Simulation summary

crystal & symmetry & theory & bulk elastic modulus [GPa] \\
\hline
ScTi5N4 & C2/m & r2SCAN meta-GGA & 205 \\
Br₂Cl₄CsOsRb & No. 119 & DFT (PBEsol) & 12 \\